| Compound | Space group | Method | Remark | Result |
|---|---|---|---|---|
| AcOsO4 | Cmc21 | r²SCAN | - | unit cell volume 328.3 Å³; number of atoms in the cell 24 |
| Ba6Ni5O15 | R32 | r2SCAN+U | - | unit-cell volume (hexagonal axes) 1088 Å³; number of formula units Z 3 |
| tetragonal Mg2AuSn2 | P-4m2 | GGA-PBEsol | - | conventional cell volume 121.1 Å³; number of atoms in the cell 5 |
| trigonal Ga2AlN3 | P-3m1 | PET-OMat-S (machine-learned potential) | - | cell volume (Z = 1) 55.86 Å³ |
| LaYB8 | Cmmm | GGA-PBE | - | cell volume V (Z = 4) 426.8 Å³ |
| orthorhombic Ca3Ga4O9 | Cmm2 | HSE | - | volume of the conventional unit cell 1288 Å³; number of formula units Z 6 |
| Sn2Pt3S5Se5 | P3m1 | rev-vdW-DF2 | - | cell volume V 319.8 Å³; number of formula units Z 1 |
| klockmannite CuSe | P63/mmc | revTPSS | - | conventional cell volume 236.4 Å³; number of formula units Z 6 |
| monoclinic ZrTi2SnS8 | P2 | GFN1-xTB (tight binding) | doubtful: it relaxed to a cell whose proportions differ from the given one's by over 8% | unit cell volume (12 atoms) 214.5 Å³; volume per atom 17.88 Å³ |
| LiSbTe2 | P4mm | sX-LDA | - | conventional cell volume 108.8 Å³; number of formula units Z 1 |
| monoclinic Li4TiCO6 | C2 | MACE-MPA-0 (machine-learned potential) | - | volume of the conventional unit cell (24 atoms) 250.2 Å³ |
| orthorhombic H4Hg2P2BrCl | Pmm2 | rev-vdW-DF2 | - | conventional cell volume 204.5 Å³; number of atoms in the cell 10 |
| Ag3InSnBi | R3 | r²SCAN | - | cell volume V (hexagonal axes, 18 atoms) 408.2 Å³ |
| rhombohedral ordered Mg0.5Hg0.5Se | R-3m | GGA-PBEsol | - | cell volume (hexagonal axes, 12 atoms) 262.7 Å³; volume per atom 21.90 Å³ |
| Y2PbZrO6 | R32 | GGA-PBEsol | - | unit-cell volume (hexagonal axes) 440.9 Å³; number of atoms in the cell 30 |
| tetragonal Th2Ru2In | P4/mbm | GGA-PBE | - | unit cell volume 226.7 Å³; number of formula units Z 2 |
| monoclinic palladium diselenide | P21/c | vdW-DF3-opt2 | - | unit-cell volume (Z = 2) 129.9 Å³ |
| hexagonal V4AuInC2 | P-6m2 | r²SCAN | - | unit cell volume 102.2 Å³; number of formula units Z 1 |
| α-BiB3O6 | C2 | r²SCAN | - | cell volume 227.4 Å³; number of formula units Z 2 |
| rhombohedral aluminium carbide | R-3m | GGA-PBEsol | - | volume of the unit cell (hexagonal axes) 241.1 Å³; number of formula units Z 3 |
| hexagonal Ba5Os2O9Br2 | P63/mmc | r²SCAN | - | cell volume 769.0 Å³; number of formula units Z 2 |
| NiPdAgIn | Pmmm | GGA-PBEsol | - | cell volume V (Z = 1) 60.74 Å³ |
| rhombohedral ordered CdS0.5Se0.5 | R-3m | MACE-MPA-0 (machine-learned potential) | - | cell volume (hexagonal axes, 12 atoms) 267.0 Å³ |
| orthorhombic CsRbPd | Pnma | r²SCAN | - | unit cell volume (Z = 4) 500.5 Å³ |
| orthorhombic MgGeO2 | Amm2 | PET-OMat-S (machine-learned potential) | - | volume of the unit cell 96.55 Å³; number of atoms in the cell 8; volume per atom 12.07 Å³ |
| tetragonal SrHfNiAs2 | I-4m2 | r2SCAN+rVV10 | - | unit cell volume (10 atoms) 213.3 Å³ |
| tetragonal BeSiB2 | I41/amd | r²SCAN | - | cell volume (16 atoms) 147.2 Å³ |
| tetragonal MnPd2Zn | I4/mmm | GGA-PBE | - | unit cell volume 116.9 Å³; number of formula units Z 2 |
| PbSi5C3Ge3 | P3m1 | GFN1-xTB (tight binding) | - | volume of the conventional unit cell (Z = 1) 212.5 Å³ |
| trigonal Pt2In3 | P-3m1 | PET-OMAD-S (machine-learned potential) | - | unit-cell volume (Z = 1) 99.17 Å³ |
| CsCl-type rhodium aluminide | - | r²SCAN | - | unit cell volume (Z = 1) 26.40 Å³; volume per atom 13.20 Å³ |
| hexagonal ferrous selenide | P63/mmc | optB86b-vdW | doubtful | cell volume (4 atoms) 61.76 Å³ |